Q: What does DFT (r2SCAN) give for the (100) surface of CaYCu4Si4 (calcium yttrium copper silicide) [No. 123] (terminated by YCu2Si2 over CaCu2Si2)?
A: The work function φ is 4.3 eV.

Task: estimate the DFT (PBEsol) result for a (11-20) thin film of intermetallic YbHg2 (~10 Å thick, outermost Hg replaced by Ag).
Answer: work function φ 3.7 eV

Q: What does DFT (r2SCAN) give for the (10-10) surface of YIr3Ga2 [P6/mmm] (ending in half a plane of Ir over Ga)?
A: The work function φ is 4.6 eV.

Q: What does DFT (r2SCAN) give for the (10-10) surface of AlB2-type B2Cr (terminated by a half-occupied layer of Cr over B)?
A: The work function φ is 4.6 eV.
Experiment gives B2Cr (P6/mmm) a work function of 3.18 eV.

Q: What does DFT (r2SCAN) give for the (01-12) surface of CuSi64 (copper silicide) [No. 166] (terminated by 16 Si over 16 Si and Cu)?
A: The work function φ is 4.8 eV.

Task: estimate the DFT (r2SCAN) result for the (010) surface of AsNd5Se4 [No. 71].
Answer: work function φ 2.6 eV

Task: estimate the DFT (r2SCAN) result for the (110) surface of intermetallic Zr6Ti2Re [No. 12].
Answer: work function φ 3.4 eV

Task: estimate the DFT (r2SCAN) result for the (01-12) surface of Ti3Nb2C3N2 [P-3m1].
Answer: work function φ 3.5 eV

Q: What does hybrid DFT (HSE06) give for the (10-10) surface of LiYbCu2P2 (lithium ytterbium copper phosphide) [No. 164] (3.4 Å slab)?
A: The work function φ is 4.5 eV.

Q: What does DFT (r2SCAN) give for the (0001) surface of Zr6CoAl2 [P-62m] (ending in Zr3Al2 over Zr3Co)?
A: The work function φ is 3.5 eV.

Q: What does hybrid DFT (HSE06) give for the (010) surface of CN2Ti3 [No. 63] (12.7 Å slab)?
A: The work function φ is 3.2 eV.

Task: estimate the DFT (r2SCAN) result for the (102) surface of Sc2Au [Pnma].
Answer: work function φ 3.0 eV

Q: What does DFT (r2SCAN) give for the (001) surface of intermetallic TaMnIrPt [No. 47] (terminated by MnPt over TaIr)?
A: The work function φ is 4.6 eV.

Task: estimate the DFT (r2SCAN) result for the (103) surface of intermetallic V2Pd3 [No. 139] (terminated by Pd over V, Pd and V).
Answer: work function φ 4.4 eV

Task: estimate the DFT (r2SCAN) result for the (01-12) surface of Sc3C (scandium carbide) [No. 166] (terminated by Sc over ScC).
Answer: work function φ 2.8 eV

Q: What does DFT (r2SCAN) give for the (112) surface of intermetallic Ni3RhZn4 [No. 47] (non-spin-polarized)?
A: The work function φ is 4.8 eV.

Q: What does DFT (r2SCAN) give for the (10-1) surface of Ti2S3 [C2/m] (ending in Ti2S3 over Ti2S3)?
A: The work function φ is 4.6 eV.

Task: estimate the DFT (r2SCAN) result for the (11-21) surface of TiGe2 [P6222] (ending in TiGe2 over TiGe2 and TiGe2).
Answer: work function φ 4.2 eV

Task: estimate the DFT (r2SCAN) result for the (010) surface of Cl5O2U2 [No. 65] (terminated by a half-occupied layer of Cl over 2 Cl).
Answer: work function φ 6.2 eV

Q: What does hybrid DFT (HSE06) give for the (100) surface of intermetallic MnFeAl2 [No. 119] (5.4 Å slab)?
A: The work function φ is 4.3 eV.